r²SCAN run on cubic Ta3Co2OsN in Fd-3m finished: largest site-resolved magnetic moment = 1.12 μ_B, saturation magnetization = 0.00 T, abs(P(E_F)) = 0.00 %, energy change from FM to the most stable non-FM ordering = -29 meV per magnetic atom
r2SCAN+rVV10 run on monoclinic Ag2CdSiTe2Se2(100) surface in C2, half a layer of Ag termination above Te finished: change in distance of the outermost Ag atoms from the slab midplane on relaxation = -1.28 Å
r²SCAN run on cubic ordered Zr0.25Ti0.75N in Pm-3m, Pd as a dilute alloying solute (remark: it replaces N) finished: volume change of the host lattice = 13.2 Å³ per solute atom
optB88-vdW run on tetragonal La4CuZn in P4/mmm, Ni_Cu center, 1 in 4 (remark: doubtful: it includes the strain energy of another functional's geometry) finished: substitutional energy = 0.07 eV
r²SCAN run on triclinic K8MnGa4Al3O16(OH)4 in P1 finished: theoretical electronic band gap = 0.51 eV
r²SCAN run on monoclinic Mg2Zn3Ga8 in C2/m finished: ρλ figure of merit along the worst transport axis = 24.6 ×10⁻¹⁶ Ω m²
LDA run on trigonal La16Al7N12 in P-3m1 finished: cell volume per atom = 19.4 Å^3/atom
r2SCAN+rVV10 with HSE06 band edges run on monoclinic Nb2O5(100)/SiO2(101) (P4_12_12) finished: VBO (film − the substrate) = 0.378 eV, CBO (film − the substrate) = -3.07 eV